DFT-r2SCAN gives BaAgTeF (P4/nmm, No. 129) (on the lattice of EuAgTeF) a Hill-averaged shear modulus G_H of 28.54 GPa, an aggregate Young's modulus Y (VRH) of 76.64 GPa, a C11 of 134.1 GPa, a C12 of 67.18 GPa and a C13 of 70.28 GPa.

HISS gives Ba4C3F (Pm-3m) a density of states within about 0.2 eV of the Fermi energy of 1.121 states/eV per atom.

DFT-HSE06 gives Tc2O5F4 (P21/c, No. 14) a calculated E_g^dir of 3.52 eV and a bandgap calculated with spin–orbit coupling (SOC) of 3.45 eV.

DFT-r2SCAN gives MgZn2MoN4 (I-42m) (remark: signs depend on the cell's orientation) a d14 (SHG) of -23.7 pm/V.

r²SCAN with HSE06 band edges gives O vacancy in BaNbSbO6 (P-31c) (remark: further charges may be stable) a ZPL position for electron capture by a center of charge +1 of 2.11 eV, a Franck-Condon shift d_FC for capture of an electron by a center of charge +1 of 1.42 eV, an average phonon energy for electron capture in charge state +1 of 47 meV, a Huang–Rhys factor S (lower bound, electron capture, q = +1) of 30.2 and a classical energy barrier to non-radiative electron capture by the defect in charge state +1 of 0.08 eV.

DFT-r2SCAN predicts that GaIr2O6 (P42/mnm, No. 136) has a lowest optical phonon frequency at Γ of 120 cm⁻¹ and a highest zone-centre vibrational wavenumber excluding the longitudinal-optical (LO) shift of 796 cm⁻¹.

DFT-r2SCAN predicts that V2Au (C2/m, No. 12) has a V 3d orbital occupancy per atom of 4.0, an E_F-referenced center of mass of the occupied V 3d partial DOS of -1.72 eV, an Au 5d orbital occupancy per atom of 9.6 and an E_F-referenced center of mass of the occupied Au 5d partial DOS of -5.34 eV.

DFT-r2SCAN predicts that Ba3Zn2Si2 (C2/m, No. 12) has an imaginary part of the interband dielectric function at 0.5 eV of 36, an imaginary part of the interband dielectric function at 0.75 eV of 21, an imaginary part of the interband dielectric function at 1 eV of 14, an imaginary part of the interband dielectric function at 1.25 eV of 12, an imaginary part of the interband dielectric function at 1.5 eV of 13 and an imaginary part of the interband dielectric function at 2 eV of 13.

r²SCAN+U gives K4Mn2O7 (C2/m, No. 12) a Mn-site V_zz of 1.40 ×10²¹ V/m², a Mn quadrupolar asymmetry parameter η_Q of 0.89, a magnitude of C_Q(Mn) of 11.2 MHz and a position of the highest-frequency peak in the manganese NQR spectrum of 3.02 MHz.

DFT-r2SCAN gives TaZn2Ga (P4/mmm) an average QTAIM atomic volume of Ta of 15.8 Å3, an average QTAIM atomic volume of Zn of 13.9 Å3 and an average QTAIM atomic volume of Ga of 15.7 Å3.

r²SCAN with HSE06 band edges gives Ho_Sr in KSrCoH6 (F-43m, No. 216) (in equilibrium with the phases into which the crystal would decompose) (remark: further charges may be stable) a formation energy with the Fermi level at midgap of -0.13 eV.

r²SCAN+rVV10 gives tetragonal iron monosulfide a valence-band hole effective mass within the ab plane of 1.2 mₑ and an effective hole mass along the crystallographic c axis of 44 mₑ.